Computed values

Compound, Symmetry, System, Method, Remark, Result
monoclinic Mg₂Si₂As₃P, #5, "H at an interstitial site (Hᵢ), at the chemical potential limit most favorable to the defect", r2SCAN with HSE06 band edges, -, formation energy ΔEf with the Fermi level at the center of the bandgap 1.51 eV
MgZn2O3, P3m1, -, DFT-PBEsol, without LO-TO splitting, highest-frequency Γ mode without LO–TO splitting 582 cm^-1
orthorhombic cesium potassium titanium fluoride (Cs₂KTiF₆), #71, -, r2SCAN+U and HSE06, -, centre of the most intense infrared absorption band 491 cm^-1; highest infrared intensity among the vibrational modes 550 km/mol; sum of IR intensities 2277 km/mol; maximum polar-mode LO frequency ωLO 561 cm^-1
chalcopyrite-ordered InGaAs₂, -, "Ga self-interstitial (Gaᵢ), at the chemical potential limit most favorable to the defect", r2SCAN+rVV10 with HSE06 band edges, further charges may be stable, formation energy E_f of the defect with charge +2 for a Fermi level at the top of the valence band 1.86 eV; formation energy E_f of the defect with charge +1 for a Fermi level at the top of the valence band 1.78 eV; formation energy E_f of the defect with charge 0 for a Fermi level at the top of the valence band 2.63 eV